glaserite-type Na3Fe(PO4)2
functional: r²SCAN+U
mean Bader basin volume (Na): 8.3 Å³
mean Bader basin volume (Fe): 7.6 Å³
mean Bader basin volume (P): 2.8 Å³
mean Bader basin volume (O): 15.0 Å³

Hg5In2Se8 in I-4m2
functional: r²SCAN+rVV10
mean Bader basin volume (Hg): 26.2 Å³
mean Bader basin volume (In): 21.2 Å³
mean Bader basin volume (Se): 31.8 Å³